formula  symmetry  functional  result
K2CuAs  Cmcm, orthorhombic  PET-OMAD-S+D3(BJ) (machine-learned potential)  cell volume V (16 atoms) 396.7 Å³
KMg3CdP3  Pmm2, orthorhombic  GGA-PBEsol  unit cell volume 187.0 Å³; number of atoms in the cell 8; volume per atom 23.37 Å³